{"compound": "Na2Hg2PoO6", "space_group": "C2/m", "method": "r²SCAN", "electron density of states mass [m_e]": 0.91, "effective density of conduction states at 300 K [per cm³]": 2.2e+19, "distance to the next conduction band [eV]": 2.56, "hole mass [m_e]": 4.2, "hole density of states mass [m_e]": 10, "effective density of valence states at 300 K [per cm³]": 8.4e+20}
{"compound": "LaInIrO6", "space_group": "P-31c", "method": "r²SCAN", "volume [Å³ per atom]": 14}
{"compound": "NiCr2S4", "space_group": "C2/m", "method": "r²SCAN", "nearest neighbours (Cr–S) [Å]": 2.35, "nearest neighbours (Ni–S) [Å]": 2.37}
{"compound": "Ti2VC3", "space_group": "Immm", "method": "r²SCAN", "bulk modulus [GPa]": 282}
{"compound": "pyrite PtN2", "system": "vacancy on the N sublattice (VN), chemical potential limit: equilibrium with host decomposition phases", "method": "r2SCAN with HSE06 band edges", "remark": "further charges may be stable", "formation energy with Fermi level in mid gap [eV]": 2.64}
{"compound": "Sc3BiO", "space_group": "Pm-3m", "method": "r2SCANh", "remark": "the magnetic order is undecided", "magnetic moment [μB per atom]": 0.7}
{"compound": "Hg2CdS3", "space_group": "Cc", "system": "S_i migration, path: the easiest", "method": "r2SCAN+rVV10 on a learned potential's paths", "migration barrier [eV]": 0.24}
{"compound": "BaAu2AlSe4", "space_group": "I222", "method": "r2SCAN+rVV10", "volume [Å³ per atom]": 26}
{"compound": "B2 TbMg (100)/orthorhombic lead zirconate (001)", "method": "r2SCAN+rVV10", "remark": "this method failed a lab check: work of separation", "work of separation [J/m²]": 2.04}
{"compound": "Ba2O(O2)", "space_group": "C2/m", "method": "r2SCAN+rVV10", "density [g/cm³]": 5.87, "energy above competing phases [meV/atom]": 10, "cohesive energy [eV/atom]": 5.02}
{"compound": "In2Ga2S3Se", "space_group": "Cm", "system": "+3% biaxial strain parallel to (100)", "method": "rVV10", "lowest optical phonon at the zone centre (negative if imaginary) [cm⁻¹]": 50.78}
{"compound": "ScGaN2", "space_group": "R3m", "method": "r²SCAN", "static dielectric constant": 12}
{"compound": "Yb3P6O6N8", "space_group": "P-3", "system": "T = 300 K", "method": "r²SCAN", "frequency below which heat is carried (50%) [cm-1]": 303, "frequency below which heat is carried (90%) [cm-1]": 590}
{"compound": "Zr4Pt4SnGeSi2", "space_group": "Pm", "method": "MACE-MPA-0 (machine-learned potential)", "formation energy [eV per atom]": -1.0}
{"compound": "IrNiSi", "space_group": "P4/nmm", "method": "HSE", "density of states within about 0.2 eV of the Fermi level [states/eV per atom]": 0.564}
{"compound": "Cu3ScS3", "space_group": "R-3", "method": "r²SCAN", "electrons per atom (filled shells, Cu 3d)": 9.7, "band centre from the valence band top (filled shells, Cu 3d) [eV]": -2.46, "electrons per atom (filled shells, Sc 3d)": 1.8, "electrons per atom (filled shells, S 3p)": 4.9, "band centre from the valence band top (filled shells, S 3p) [eV]": -4.45}
{"compound": "V2Co3Zn2", "space_group": "R-3m", "method": "r²SCAN", "magnetic moment [μB per atom]": 0.0}
{"compound": "Sn6TaOF15", "space_group": "Cc", "method": "r²SCAN", "electron mass (along b) [m_e]": 41}
{"compound": "ScZrPd6", "space_group": "P4/mmm", "method": "HSE", "remark": "doubtful: it includes the strain energy of another functional's geometry", "formation energy [eV per atom]": -1.1}
{"compound": "Sr3Pd20Si6", "space_group": "Fm-3m", "method": "r²SCAN", "field gradient Vzz (Si) [×10²¹ V/m²]": 1.56, "field gradient's asymmetry (Si)": 0.00}
{"compound": "half-Heusler NdPdBi (110) deposited on cubic gallium arsenide (110)", "method": "r2SCAN+rVV10 with HSE06 band edges", "remark": "4f levels left out", "valence offset (film less substrate) [eV]": 0.421, "conduction offset (film less substrate) [eV]": -0.672}
{"compound": "K2Sc2NpS6", "space_group": "C2/m", "method": "r2SCAN+rVV10", "electrons per atom (filled shells, S 3p)": 4.8, "band centre from the valence band top (filled shells, S 3p) [eV]": -2.05}
{"compound": "SmRhO3", "space_group": "Pnma", "system": "at 600 K", "method": "r²SCAN", "lattice thermal conductivity within one 100 nm grain (a) [W/(m K)]": 3.3, "lattice thermal conductivity within one 100 nm grain (b) [W/(m K)]": 2.9, "lattice thermal conductivity within one 100 nm grain (c) [W/(m K)]": 2.7}
{"compound": "CaLa3Pt2Si2", "space_group": "P-1", "method": "rev-vdW-DF2", "remark": "doubtful: it includes the strain energy of another functional's geometry", "formation energy [eV per atom]": -0.8}
{"compound": "stannite Cu2ZnGeS4", "lab value": "Cu2ZnGeS4 (phase not stated): electronic permittivity = 6.3 (Sellmeier extrapolation to infinite wavelength, spectroscopic ellipsometry)", "method": "r²SCAN", "strongest Raman line [cm-1]": 336, "strongest Raman line percent of area": 67, "strongest Raman line efficiency [×10⁻⁹ per cm per sr]": 24000, "total Raman efficiency [×10⁻⁹ per cm per sr]": 36000, "mean electronic permittivity": 8.12}
{"compound": "Sc20O19", "space_group": "I4/m", "method": "r2SCAN+rVV10", "volume [Å³ per atom]": 11}
{"compound": "TeSe2", "space_group": "P2_1", "method": "r2SCAN with spin–orbit coupling", "remark": "The undoped crystal's own electrons and holes change the coefficient by 10 μV/K or more up to 10¹⁸ per cm³ at 900 K, and the second set's often at heavier doping and lower temperature too. Those values hang on the gap, and on giving electrons and holes the same relaxation time. r2SCAN usually makes a gap too narrow. HSE06 gives these bands a gap of 1.25 eV", "undoped Seebeck coefficient (600 K) [μV/K]": 199, "undoped Seebeck coefficient (900 K) [μV/K]": 161}
{"compound": "monoclinic Ga2O3", "system": "Ga-site Ca paired with Ga-site Hf (CaGa–HfGa)", "method": "PBE0", "transition level above valence band (+1/0) [eV]": 0.88}
{"compound": "La2Rh4PtSb3", "space_group": "P-4m2", "method": "r²SCAN", "resistivity times mean free path along worst axis [×10⁻¹⁶ Ω m²]": 40.5}
{"compound": "SrCu", "space_group": "P63/mmc", "method": "r2SCAN+rVV10", "states at the Fermi level [per eV per atom]": 0.50}
{"compound": "TlSrTeBr", "space_group": "R3m", "method": "r2SCAN+rVV10", "field gradient Vzz (Te) [×10²¹ V/m²]": 2.79, "field gradient's asymmetry (Te)": 0.00, "field gradient Vzz (Br) [×10²¹ V/m²]": -2.39, "field gradient's asymmetry (Br)": 0.00, "quadrupole coupling size (Br) [MHz]": 17.8, "highest NQR line (Br) [MHz]": 8.92}
{"compound": "amorphous La2O3-doped HfO2 (10.5 mol% La2O3)", "method": "r²SCAN", "remark": "a learned potential made the glass", "static dielectric constant": 20.578}